First-principles data

At the r2SCAN+U level, thallium calcium nickel fluoride (Tl3CaNi2F9) (space group P-3m1, trigonal) shows a V_zz(Ca) of -0.84 ×10²¹ V/m², a calcium electric field gradient (EFG) asymmetry parameter of 0.00, a magnitude of the Ca quadrupole coupling constant of 0.830 MHz, a frequency of the uppermost Ca NQR line of 0.178 MHz, a V_zz(Ni) of 0.059 ×10²¹ V/m² and a nickel electric field gradient (EFG) asymmetry parameter of 0.00.

According to r2SCAN, Li2Sr6Cr2ON8 (space group P-1, triclinic) has a V_zz(Li) of 0.21 ×10²¹ V/m², a lithium electric field gradient (EFG) asymmetry parameter of 0.49, a magnitude of the Li quadrupole coupling constant of 0.208 MHz, a frequency of the uppermost Li NQR line of 0.108 MHz, a V_zz(Cr) of 1.07 ×10²¹ V/m² and a chromium electric field gradient (EFG) asymmetry parameter of 0.60.

According to r2SCAN+rVV10, rubidium lithium gold antimonide (RbLi2Au2Sb2) (space group R-3m, rhombohedral) has a V_zz(Rb) of -1.62 ×10²¹ V/m², a rubidium electric field gradient (EFG) asymmetry parameter of 0.00, a magnitude of the Rb quadrupole coupling constant of 5.23 MHz, a frequency of the uppermost Rb NQR line of 2.61 MHz, a V_zz(Li) of 0.02 ×10²¹ V/m² and a V_zz(Sb) of -26.3 ×10²¹ V/m².

According to r2SCAN, MnFeRh14 (space group P4/mmm) has a V_zz(Mn) of 0.86 ×10²¹ V/m², a manganese electric field gradient (EFG) asymmetry parameter of 0.15, a magnitude of the Mn quadrupole coupling constant of 6.89 MHz, a frequency of the uppermost Mn NQR line of 2.06 MHz, a V_zz(Fe) of -0.73 ×10²¹ V/m² and an iron electric field gradient (EFG) asymmetry parameter of 0.17.